r2SCAN meta-GGA predicts that YLu2Ni3In3 in Amm2 has a mean Lu–neighbor distance (11 nearest neighbors) of 3.055 Å.